Computed values

According to r²SCAN, Mg3Y3ZnSi2 (P-62m) has a phonon-limited resistivity at 300 K of 67.5 μΩ cm.
At the r²SCAN level, V2Ru5P (Pbam) shows a states at the Fermi level of 0.35 per eV per atom.
According to r2SCAN+U, Li2FeBr4 (Cmmm) has a gap slope with pressure of -14.1 meV/GPa, a computed gap slope with log volume of 0.31 eV, a computed least direct gap slope with log volume of 0.40 eV, a log moment slope with log volume of 0.01 and a hydrostatic bulk modulus of 22.1 GPa.
According to r2SCAN+U, FeSnF6 (P-1) has a mean Bader basin volume (Fe) of 9.6 Å³, a mean Bader basin volume (Sn) of 9.2 Å³ and a mean Bader basin volume (F) of 15.2 Å³.
According to r2SCAN+U, K3Ce3PuO8 (R-3m) has an electron density of states mass of 16 m_e, an effective density of conduction states at 300 K of 1.6e+21 per cm³, a distance to the next conduction band of its spin of 0.13 eV, a hole density of states mass of 27 m_e, an effective density of valence states at 300 K of 3.4e+21 per cm³ and a distance to the next valence band of its spin of 0.02 eV.
According to OFR2, Y3AgAl3Ge2 (P-62m) has a formation energy of -0.67 eV per atom.
At the HSE level, Pt2IrCu3 (P4/mmm) shows a density of states within about 0.2 eV of the Fermi level of 0.745 states/eV per atom.
At the HSE level, C7H6ClN5Zn (Cc) shows a computed band gap of 4.56 eV.
At the HSE level, Ca2UHfN4 (P2/m) shows a computed band gap of 0.00 eV.
At the r2SCAN with HSE06 band edges level, a vacancy on the Cu sublattice (V(Cu)) in Y3CuGeSe7 (P63) (under the most favorable growth conditions for the defect) shows a formation energy with Fermi level in mid gap of 0.41 eV.
According to r2SCAN+rVV10, OsOBr2 (Immm) has a mean Bader basin volume (Os) of 14.4 Å³, a mean Bader basin volume (O) of 12.4 Å³ and a mean Bader basin volume (Br) of 28.1 Å³.
At the r²SCAN level, TaRh2Ni (P4/mmm) shows a density of states within about 0.2 eV of the Fermi level of 0.822 states/eV per atom and a mean Fermi velocity of 2.774 10⁵ m/s.
At the r2SCAN+D4 level, LiSr2AgP2 (P-6m2) shows a hole mass (harmonic mean over directions) of 0.172 m_e.
According to r²SCAN, RbPb2F5 (Immm) has an electrons per atom (filled shells, F 2p) of 5.7 and a band centre from the valence band top (filled shells, F 2p) of -2.62 eV.
At the r²SCAN level, Lu3Ru2Pd (P4/mmm) shows a mean Bader charge (Lu) of 1.47 e, a mean Bader charge (Ru) of -1.55 e and a mean Bader charge (Pd) of -1.32 e.
At the LDA level, AgGa3As2Te2 (P-4m2) shows a lowest optical phonon at the zone centre (negative if imaginary) of 27.43 cm⁻¹.
According to r²SCAN, ZrMn2Fe6 (I41/amd) has a magnetic moment of 2.28 μB per atom.
Experiment gives Os on Si a Schottky barrier for electrons of 0.7 eV (300 K, n-type). At the r2SCAN with HSE06 band edges level, Si (100) with an Os overlayer shows an electron barrier of 0.581 eV and a hole barrier of 0.538 eV.
According to r²SCAN, CeAgO(AsO4) (C2/c) has a nearest neighbours (As–O) of 1.69 Å, a nearest neighbours (Ce–O) of 2.14 Å and a nearest neighbours (Ag–O) of 2.21 Å.
According to HSE, ordered Cd0.5Zn0.5F2 (I41/a) has a computed least direct gap of 5.98 eV and a computed band gap with spin-orbit coupling of 5.88 eV.
At the r²SCAN level, LaPt2Al3 (C2/m) shows a reflectance (450 nm) of 43 %, a reflectance (550 nm) of 49 %, a reflectance (633 nm) of 61 % and a reflectance (650 nm) of 62 %.
According to HISS+SOC, BaCaIrAgN (Imma) ((001) biaxial strain, ε = +1%) has a density of states within about 0.2 eV of the Fermi level of 0.396 states/eV per atom, an energy relative to the unstrained cell of 2.779 meV/atom and a mean in-plane stress, positive in tension of 2.000 GPa.
According to r²SCAN, Hf2Ni6Ga5 (Pm-3) has a formation energy of -0.51 eV per atom.
At the HSE level, a vanadium atom occupying a Zr lattice site in BaZr(BO3)2 (barium zirconium borate) (R-3) shows a transition level above valence band (+1/0) of 1.41 eV, a transition level below conduction band (+1/0) of 4.65 eV, a transition level above valence band (0/-1) of 2.77 eV, a transition level below conduction band (0/-1) of 3.29 eV, a transition level above valence band (-1/-2) of 4.81 eV and a transition level below conduction band (-1/-2) of 1.24 eV.